copper niobium sulfide (CuNbS3) [Pnma, no. 62] was studied in r2SCAN, where its m_e* along b equals 0.97 mₑ, its effective mass of electrons along the crystallographic a axis equals 1.9 mₑ and its c-axis electron effective mass equals 6.8 mₑ.

Within r2SCAN, MgGaAs [C2] is found to have a m_e* along b of 0.18 mₑ, an electron effective mass m_e* at 2° from the (001) normal of 0.37 mₑ and an electron effective mass along a direction 2° from [100] of 0.84 mₑ.

C20H18FeO [P21, no. 4] was studied in r²SCAN+rVV10, where its effective mass of electrons along the crystallographic a axis equals 2.9 mₑ and its m_e* along b equals 9.5 mₑ.

radium manganese fluoride (RaMn2F6) [P-31m, no. 162] was studied in r²SCAN+U, where its in-plane (ab) electron effective mass equals 0.49 mₑ and its c-axis electron effective mass equals 0.51 mₑ.

Within r²SCAN+U, SrMoSbO6 [P-31c, no. 163] is found to have an in-plane (ab) electron effective mass of 4.9 mₑ.

Within r2SCAN, La2Nb3O8S2 [Pnnm] is found to have a c-axis electron effective mass of 0.61 mₑ, an effective mass of electrons along the crystallographic a axis of 2.8 mₑ and a m_e* along b of 7.5 mₑ.

francium zinc germanide (Fr2ZnGe) [Cmcm, no. 63] was studied in r2SCAN, where its m_e* along b equals 0.15 mₑ, its c-axis electron effective mass equals 0.16 mₑ and its effective mass of electrons along the crystallographic a axis equals 0.16 mₑ.

NaVIO6 [P312, no. 149] was studied in r2SCAN, where its in-plane (ab) electron effective mass equals 5.3 mₑ.

Within r²SCAN+rVV10, auric fluoride [P6122, no. 178] is found to have an in-plane (ab) electron effective mass of 3.6 mₑ and a c-axis electron effective mass of 1.8 mₑ.

Within r²SCAN+U, Rb4CeAc3O8 [R-3m] is found to have an in-plane (ab) electron effective mass of 0.48 mₑ and a c-axis electron effective mass of 0.53 mₑ.

cadmium uranium titanium oxide (CdUTiO6) [P-31c, no. 163] was studied in r2SCAN, where its in-plane (ab) electron effective mass equals 24 mₑ.

C16H15NOS [P1, no. 1] was studied in r²SCAN+rVV10, where its conduction-band effective mass at 5° to the b direction equals 2.0 mₑ and its m_e* at 12° from the (100) plane normal equals 2.9 mₑ.